{"formula": "CsCl-type YRh", "xc": "MACE-MPA-0 (machine-learned potential)", "unit-cell volume (Z = 1) [Å³]": 40.70}
{"formula": "TlCeHgSe₃", "sg": "Cmcm, No. 63", "xc": "r2SCAN+rVV10", "unit-cell volume (24 atoms) [Å³]": 694.1}